* hexagonal SrSe (P6_3/mmc): r2SCAN+rVV10 Se 4p PDOS per atom integrated over occupied states 5.5, VBM-referenced center of mass of the occupied Se 4p partial DOS -1.29 eV